hexagonal NaNbTe₂ [P6̄m2, #187] was studied in PBEsol, where its unit cell volume (4 atoms) equals 99.73 Å³.

Within MACE-MPA-0 (machine-learned potential), orthorhombic Ga₅ScN₆ [Pmm2, #25] is found to have a cell volume of 145.3 Å³, a number of atoms in the cell of 12 and a volume per atom of 12.11 Å³.

orthorhombic HfTi₂IrAu₂Al₃ [Amm2, #38] was studied in PBEsol, where its cell volume equals 300.1 Å³ and its number of atoms in the cell equals 18.

Within r2SCAN, B2 TiCo [Pm-3m] is found to have a volume of the conventional unit cell (2 atoms) of 26.68 Å³.